Calculated properties

[r²SCAN] Yb2CoH5 (space group I4mm): P(E_F) = 98 %
[r²SCAN] Sc₈CuTe₃ (space group Pm, #6): P(E_F) = 0.0 %